Simulation summary

Q: What does SevenNet-l3i5 (machine-learned potential) give for ZrNi2Sn (P6_3/mmc, no. 194)?
A: The volume of the unit cell (8 atoms) is 130.2 Å³.

Task: estimate the vdW-DF2 result for In2BNP2 (Cm, no. 8).
Answer: cell volume V 224.9 Å³ and number of formula units Z 2

Q: What does PBE+U give for V3InO7 (P21/m)?
A: The volume of the unit cell is 270.4 Å³, the number of atoms in the cell is 22 and the volume per atom is 12.29 Å³.

Task: estimate the PBEsol result for Li2Na2ZrS3Se (P1, no. 1) (remark: doubtful: it relaxed to a cell whose proportions differ from the given one's by over 8%).
Answer: unit cell volume 228.6 Å³, number of atoms in the cell 9 and volume per atom 25.40 Å³

Q: What does r2SCAN+rVV10 give for AlHSe (Pnnm)?
A: The volume of the conventional unit cell (12 atoms) is 225.5 Å³ and the volume per atom is 18.79 Å³.

Q: What does r2SCAN-L give for BaRuIrGe2 (I-4m2, no. 119)?
A: The cell volume is 212.5 Å³ and the number of atoms in the cell is 10.

Q: What does PBEsol give for CaYCo2Al (Imm2, no. 44)?
A: The unit cell volume (10 atoms) is 180.7 Å³.

Task: estimate the PBE result for rock-salt LaTe (Fm-3m).
Answer: cell volume (8 atoms) 275.2 Å³ and volume per atom 34.40 Å³

Q: What does HSE06 give for ScMo2Al4 (I4/mmm, no. 139)?
A: The cell volume V (Z = 2) is 229.3 Å³.

Task: estimate the PBE result for Cd3Mg2ZnS4Se2 (P3m1).
Answer: cell volume V (Z = 1) 303.3 Å³ and volume per atom 25.27 Å³

Q: What does PBE give for LiHTaNbO6 (R3, no. 146)?
A: The volume of the conventional unit cell (hexagonal axes) is 335.4 Å³ and the number of formula units Z is 3.

Q: What does PBEsol give for zircon-type LuVO4 (I4_1/amd, no. 141)?
A: The unit cell volume is 304.7 Å³ and the number of atoms in the cell is 24.